First-principles data

MgHg3 [Imm2] was studied in r²SCAN, where its calculated band gap equals 0.00 eV.